Computed values

r2SCAN predicts that orthorhombic HoNiC2 (holmium nickel carbide) (Amm2) has a plasma frequency of 3.28 eV, a rms Fermi velocity of 4.40 ×10⁵ m/s, a resistivity times mean free path of 21.0 ×10⁻¹⁶ Ω m², a lowest plasma frequency of 1.94 eV, a highest plasma frequency of 4.69 eV and a resistivity times mean free path along best axis of 10.1 ×10⁻¹⁶ Ω m².
r2SCAN+SOC predicts that the (10-10) surface plane of hexagonal Sr6RhSb2 (strontium rhodium antimonide) (P-62m) (15.0 Å thin film) (remark: doubtful: it includes the strain energy of another functional's geometry) has a surface energy of 0.4 J/m2.
HSE06+SOC predicts that hole carriers in monoclinic Cu3TaTeSe2S (Cm) has a highest power factor over relaxation time (300 K) of 5.7 ×10¹⁰ W/(m K² s), a highest power factor over relaxation time (600 K) of 19 ×10¹⁰ W/(m K² s) and a highest power factor over relaxation time (900 K) of 34 ×10¹⁰ W/(m K² s).
r2SCAN with HSE06 band edges predicts that a N atom occupying a Si lattice site in monoclinic NaSi (sodium silicide) (C2/c) (8f site at (0.06, 0.2, 0.69), most favorable growth conditions for the defect) has a formation energy with Fermi level in mid gap of 2.59 eV.
r2SCAN predicts that monoclinic Mn-Ir-Pt compound MnIrPt6 (C2/m) has a states at Fermi level with spin-orbit coupling of 1.08 per eV per atom and a cohesive energy with spin-orbit coupling of 5.24 eV/atom.
r2SCAN+rVV10 gives monoclinic Sb2S3 (C2/m) an elastic constant (C46) of 8.1 GPa.
r2SCAN predicts that Cr9Ru4 (R-3m) has an electrons per atom (filled shells, Cr 3d) of 5.1, a band centre from the Fermi level (filled shells, Cr 3d) of -2.19 eV, an electrons per atom (filled shells, Ru 4d) of 7.2 and a band centre from the Fermi level (filled shells, Ru 4d) of -2.92 eV.
r2SCAN predicts that TiFeIr4Zn2 (P4/mmm) has a states at Fermi level with spin-orbit coupling of 0.20 per eV per atom and a cohesive energy with spin-orbit coupling of 5.22 eV/atom.